DFT results

HfO2 (Pca21); DFT-LDA; conventional cell volume (12 atoms): 127.7 Å³